r²SCAN+rVV10 gives BaSrAuBi (F-43m) an average on-site harmonic force constant for barium of 59 N/m, an average on-site harmonic force constant for strontium of 44 N/m, an average on-site harmonic force constant for gold of 13 N/m and an average on-site harmonic force constant for bismuth of 66 N/m.
r2SCAN predicts that rhombohedral Zn₃Al₂SeS₅ (R3) has an average on-site harmonic force constant for zinc of 108 N/m, an average on-site harmonic force constant for aluminum of 200 N/m, an average on-site harmonic force constant for selenium of 151 N/m and an average on-site harmonic force constant for sulfur of 155 N/m.